Computed values

| crystal | space group | case | method | (S²σ/τ)_max at T = 300 K [×10¹⁰ W/(m K² s)] | (S²σ/τ)_max at T = 600 K [×10¹⁰ W/(m K² s)] | (S²σ/τ)_max at T = 900 K [×10¹⁰ W/(m K² s)] |
|---|---|---|---|---|---|---|
| Cu6TaNbS8 | P-4m2 | electrons | r2SCAN with spin–orbit coupling | 12 | 24 | 27 |
| moganite (SiO2) | C2/c | electrons | r2SCAN with spin–orbit coupling | 3.0 | 8.3 | 15 |
| ZnGeO3 ilmenite | - | holes | HSE06 with spin–orbit coupling | 36 | 55 | 60 |
| yttrium zinc platinum oxide Y2ZnPtO6 | P21/c | holes | HSE06 with spin–orbit coupling | 8.5 | 14 | 15 |